Calculated properties

Compound; Space group; System; Method; Remark; Energy relative to the Immm order [meV/atom]
monoclinic Ag1 Ge2 Te3; C2/m; C2/m order; hybrid DFT (HSE06); doubtful: it includes the strain energy of another functional's geometry; -0.767